Simulation summary

Pd2InAl (space group Fm-3m) was studied in DFT-PBEsol, where its V/N equals 16 A^3/atom.

Within r2SCAN + SOC, electrons in Sr2YNbO6 (space group P21/c) is found to have a Seebeck coefficient α for a doping density of 1e+18/cm³ at 300 K of -525 μV/K, a Seebeck coefficient α for a doping density of 1e+19/cm³ at 300 K of -333 μV/K, a Seebeck coefficient α for a doping density of 1e+20/cm³ at 300 K of -191 μV/K and a Seebeck coefficient α for a doping density of 1e+21/cm³ at 300 K of -101 μV/K.